KLi4AlO4 (space group P21/c) by HSE06 → calculated band gap 5.86 eV
ScCo4Zn (space group F-43m), +1.5% uniaxial strain along [111] by r2SCAN → lattice constant a 6.772 Å, density 7.402 g/cm³, mean distance to the nearest neighbour 2.520 Å, shortest distance from Zn to its first shell of neighbours 2.794 Å, longest distance from Zn to its first shell of neighbours 2.953 Å, mean transverse strain -0.505 %
TlCu2SnF8 (space group P-1, #2) by r2SCAN → magnetisation 0.064 T
beta-arsenic telluride, under uniaxial strain of -4.5% in the [0001] direction, other dimensions fixed by CHGNet 0.3.0+D3(BJ) (machine-learned potential) → lowest optical phonon at the zone centre (negative if imaginary) 32.82 cm⁻¹
ScMn3Ag12 (space group P4/mmm, #123) by PBEsol+DMFT (remark: not the ground state) → largest lasting moment of a d shell in the paramagnet 3.861 μB, largest instantaneous moment of a d shell 3.916 μB
α-NaFeO2-type SrHfN2 (space group R-3m, #166), point defect Sr_Hf, Δμ at the growth limit of lowest defect ΔH_f by r²SCAN with HSE06 band edges → formation energy with Fermi level in mid gap 3.20 eV
Mg3Ru3Ga2B (space group P-62m, #189) by r2SCAN → field gradient Vzz (B) -0.07 ×10²¹ V/m², field gradient's asymmetry (B) 0.00, quadrupole coupling size (B) 0.071 MHz, highest NQR line (B) 0.036 MHz
MnPt2Au (space group P4/mmm, #123) by r2SCAN → energy of formation -0.41 eV/atom
tetragonal Ba2YCu3O6 by r2SCAN → field gradient Vzz (Ba) 13.7 ×10²¹ V/m², field gradient's asymmetry (Ba) 0.00, quadrupole coupling size (Ba) 78.2 MHz, highest NQR line (Ba) 39.1 MHz, field gradient Vzz (Y) -2.03 ×10²¹ V/m², field gradient's asymmetry (Y) 0.00
NaBaTiTaO6 (space group R3m, #160) by r2SCAN → net moment 0.00 μB/atom
Bi6RuO12 (space group P-1) by r2SCAN → net moment 0.00 μB/atom
Sc2Co5InSi2 (space group P4/mbm, #127) by r2SCAN → electrons per atom (filled shells, In 5p) 2.6, band centre from the Fermi level (filled shells, In 5p) -3.23 eV, electrons per atom (filled shells, Si 3p) 3.0, band centre from the Fermi level (filled shells, Si 3p) -4.29 eV
CsCl-type SmRh(100)/rock-salt KH(100) by r²SCAN+rVV10 with HSE06 band edges (remark: this method failed a lab check: a barrier's change between two metals on one substrate; 4f levels left out) → electron barrier 0.420 eV, hole barrier 4.09 eV
Rh2Te2BrCl (space group Cm, #8) by r²SCAN+rVV10 → hole mass (at 3° from a) 0.64 m_e, hole mass (along b) 2.2 m_e, hole mass (at 3° from the normal to the ab plane) 3.2 m_e
HfMo2Al2 (space group P4/mbm, #127) by r2SCAN → mean interband ε2 from 800 to 2500 nm 16
MgTaNbO6 (space group P21212, #18) by r2SCAN → field gradient Vzz (Ta) 16.6 ×10²¹ V/m², field gradient's asymmetry (Ta) 0.45, quadrupole coupling size (Ta) 1274 MHz, highest NQR line (Ta) 267 MHz, field gradient Vzz (Nb) 7.20 ×10²¹ V/m², field gradient's asymmetry (Nb) 0.32